Computed values

Crystal, Symmetry, Method, Result
EuRh₃C, Pm-3m, r²SCAN, interband contribution to ε_2 at 0.5 eV 12; interband contribution to ε_2 at 0.75 eV 14; interband contribution to ε_2 at 1 eV 20; interband contribution to ε_2 at 1.25 eV 25; interband contribution to ε_2 at 1.5 eV 27; interband contribution to ε_2 at 2 eV 25
YMgIn, P6₃/mmc, r²SCAN, interband contribution to ε_2 at 0.5 eV 30; interband contribution to ε_2 at 0.75 eV 33; interband contribution to ε_2 at 1 eV 46; interband contribution to ε_2 at 1.25 eV 27; interband contribution to ε_2 at 1.5 eV 19; interband contribution to ε_2 at 2 eV 13
Sc₂VRu₃, Cmmm, r²SCAN, interband contribution to ε_2 at 3 eV 21; interband contribution to ε_2 at 5 eV 14
Sc₅Bi, Cmmm, r²SCAN, interband contribution to ε_2 at 3 eV 13; interband contribution to ε_2 at 5 eV 7.1
SrNiZn2, R-3m, r²SCAN, interband contribution to ε_2 at 3 eV 5.4; interband contribution to ε_2 at 5 eV 5.2
PdPtAl, Pnma, r²SCAN, interband contribution to ε_2 at 0.5 eV 52; interband contribution to ε_2 at 0.75 eV 40; interband contribution to ε_2 at 1 eV 36; interband contribution to ε_2 at 1.25 eV 31; interband contribution to ε_2 at 1.5 eV 25; interband contribution to ε_2 at 2 eV 21
Pd12InSn3, P4/mmm, r²SCAN, interband contribution to ε_2 at 3 eV 11; interband contribution to ε_2 at 5 eV 5.3
Y₄Rh₂Zn₅, P2/m, r²SCAN, interband contribution to ε_2 at 3 eV 8.7; interband contribution to ε_2 at 5 eV 6.3
TiCu₂Zn, Fm-3m, r²SCAN, interband contribution to ε_2 at 3 eV 11; interband contribution to ε_2 at 5 eV 11
Ti₅Nb₂, C2/c, r²SCAN, interband contribution to ε_2 at 0.5 eV 93; interband contribution to ε_2 at 0.75 eV 59; interband contribution to ε_2 at 1 eV 50; interband contribution to ε_2 at 1.25 eV 38; interband contribution to ε_2 at 1.5 eV 33; interband contribution to ε_2 at 2 eV 27
Sr₂GaSn₂, C2/m, r²SCAN, interband contribution to ε_2 at 0.5 eV 37; interband contribution to ε_2 at 0.75 eV 25; interband contribution to ε_2 at 1 eV 18; interband contribution to ε_2 at 1.25 eV 16; interband contribution to ε_2 at 1.5 eV 19; interband contribution to ε_2 at 2 eV 19
Cr₂NiRu, P4/mmm, r²SCAN, interband contribution to ε_2 at 3 eV 27; interband contribution to ε_2 at 5 eV 7.6
LaNiZnSn₂, P4/nmm, r²SCAN, interband contribution to ε_2 at 3 eV 16; interband contribution to ε_2 at 5 eV 7.9
Ca₂Ag₄ZnAl₃, P-4m2, r²SCAN, interband contribution to ε_2 at 3 eV 3.5; interband contribution to ε_2 at 5 eV 4.5
YCoRh₂B, P4/mmm, r²SCAN, interband contribution to ε_2 at 3 eV 13; interband contribution to ε_2 at 5 eV 9.5
Nb₁₄WPd, Cmmm, r²SCAN, interband contribution to ε_2 at 3 eV 19; interband contribution to ε_2 at 5 eV 17